{"compound": "PtZnIn", "space_group": "#189", "method": "DFT (r2SCAN)", "formation energy [eV per atom]": -0.5}
{"compound": "BaNi2Fe2N4", "space_group": "#2", "method": "DFT (r2SCAN)", "formation energy [eV per atom]": -0.2}
{"compound": "CaPdAl2", "space_group": "#62", "method": "DFT (r2SCAN)", "formation energy [eV per atom]": -0.7}
{"compound": "TiCu2Al3", "space_group": "Pm", "method": "hybrid DFT (HSE06)", "formation energy [eV per atom]": -0.2}